compound  symmetry  method  result
CuBS2  I-42d  r²SCAN  cell volume V 224.8 Å³; number of formula units Z 4; volume per atom 14.05 Å³
AlAcO3  Pm-3m  r²SCAN  cell volume V (Z = 1) 57.65 Å³
Ag2CdSiSe4  Pmn21  PBEsol  cell volume V (16 atoms) 398.9 Å³
HfS<sub>2</sub>  #87  PBEsol  cell volume V (24 atoms) 613.7 Å³; volume per atom 25.57 Å³
hcp Y  #194  PBE  cell volume V (2 atoms) 65.48 Å³
BaYCu<sub>2</sub>Sn<sub>2</sub>  #164  r²SCAN  cell volume V 152.9 Å³; number of formula units Z 1
ThNp<sub>3</sub>O<sub>8</sub>  #221  r²SCAN  cell volume V 164.2 Å³; number of atoms in the cell 12; volume per atom 13.68 Å³
CrRuP  #62  r²SCAN  cell volume V (12 atoms) 160.6 Å³
AlN  #225  r²SCAN+rVV10  cell volume V 65.60 Å³; number of atoms in the cell 8; volume per atom 8.200 Å³
ZnF2  Fm-3m  PBE  cell volume V 131.3 Å³; number of formula units Z 4; volume per atom 10.94 Å³
Rb<sub>2</sub>AgI<sub>3</sub>  #189  r²SCAN  cell volume V (Z = 1) 293.0 Å³
Zr2TiGe2  P4/mbm  SevenNet-0 (machine-learned potential)  cell volume V 188.3 Å³; number of atoms in the cell 10
La2ZnSi  P21/m  r²SCAN  cell volume V 214.8 Å³; number of formula units Z 2
In2GaAsP2  Cc  PET-MAD-S 1.6 (machine-learned potential)  cell volume V 590.2 Å³; number of atoms in the cell 24; volume per atom 24.59 Å³
Bi<sub>2</sub>O<sub>2</sub>Se  #139  PBE  cell volume V (10 atoms) 195.2 Å³
YNbO<sub>4</sub>  #216  r²SCAN  cell volume V (24 atoms) 771.0 Å³; volume per atom 32.12 Å³
Al<sub>2</sub>InGaO<sub>6</sub>  #146  MACE-MPA-0+D3(BJ) (machine-learned potential)  cell volume V (hexagonal axes, 30 atoms) 296.0 Å³
Ag3Bi2PSe6  P-3m1  PBE  cell volume V (Z = 1) 283.1 Å³
SrCd5Bi4  P-3m1  r²SCAN  cell volume V (10 atoms) 310.5 Å³
Mo<sub>5</sub>S<sub>2</sub>Se<sub>4</sub>Te<sub>4</sub>  #156  rev-vdW-DF2  cell volume V (15 atoms) 326.1 Å³
CuPt-type InAlP<sub>2</sub>  -  GFN1-xTB (tight binding)  cell volume V (hexagonal axes, 12 atoms) 285.5 Å³
TaVTe  P4/nmm  r²SCAN+rVV10  cell volume V 121.2 Å³; number of formula units Z 2
KAgAl<sub>2</sub>S<sub>4</sub>  #121  HSE06  cell volume V 378.2 Å³; number of formula units Z 2
Y<sub>3</sub>PdAg<sub>2</sub>  #123  TM  cell volume V 135.6 Å³; number of formula units Z 1
SrCuPuS3  Cmcm  r²SCAN  cell volume V (24 atoms) 543.4 Å³
α-KHF<sub>2</sub>  #140  optB86b-vdW  cell volume V (Z = 4) 214.7 Å³
FePtAs  #189  PET-OMat-S (machine-learned potential)  cell volume V 134.1 Å³; number of atoms in the cell 9
Zn4BeS5  I-4m2  HSE06  cell volume V 375.4 Å³; number of formula units Z 2
CsK<sub>2</sub>  #227  r²SCAN+rVV10  cell volume V (24 atoms) 2151 Å³; volume per atom 89.64 Å³
hexagonal ReB<sub>2</sub>  #194  r²SCAN  cell volume V (6 atoms) 54.67 Å³
HfCoGe2Si2  R3m  SCAN+rVV10  cell volume V (hexagonal axes, Z = 3) 283.0 Å³
Pb5Hg3S4Se4  R3m  PET-OMat-S (machine-learned potential)  cell volume V (hexagonal axes, Z = 3) 1643 Å³